According to LDA, rutile VO2 in P42/mnm has a net moment of 0.01 μB per formula unit.
According to r2SCAN+rVV10, Hg3PaTe2Cl6 in P21/c has a net magnetic moment of 1.00 μB per formula unit.
At the r2SCAN level, ZrRhP in Pnma shows a net moment of 0.00 μB per formula unit.
At the r2SCAN level, Rb4CdNi3F12 in R-3m (remark: another spin order may be lower) shows a total magnetic moment of 6.0 μB/formula unit.
At the r2SCAN level, Zr4AlAs in P4/mcc shows a net moment of 0.00 μB/formula unit.
At the HSE06+D3 level, Cd2SbAs in Pca21 shows a total magnetic moment of 0.00 μB/formula unit.
According to r2SCAN, CaAgAs in Pnma has a net moment of 0.00 μB per formula unit.
At the r2SCAN+D4 level, YHS in P-6m2 shows a total magnetic moment of 0.00 μB per formula unit.